* URbOS2 (P21/m): r2SCAN+rVV10 calculated Eg (direct) 1.02 eV, calculated band gap with SOC 0.78 eV
* ZnAuMg2 (Cmcm): r2SCAN mean Mg Bader volume 6.7 Å³, mean Au Bader volume 37.3 Å³, mean Zn Bader volume 20.9 Å³